DFT results

formula, space group, theory, result
potassium nickel plutonium fluoride (KNiPuF6), P312, DFT-HSE06, highest Pu on-site moment magnitude within atom-centered spheres 4.38 μ_B; highest Ni on-site moment magnitude within atom-centered spheres 1.76 μ_B
YP2O7, Pa-3, DFT-HSE06, highest O on-site moment magnitude within atom-centered spheres 0.14 μ_B